First-principles data

GGA-PBEsol gives SrGaSiH in P3m1 (+2% biaxial strain in the (0001) plane, other dimensions held) a minimum first-shell coordination distance d_min of Sr of 2.480 angstrom and a distance from strontium to the furthest atom in its first coordination sphere of 2.480 angstrom.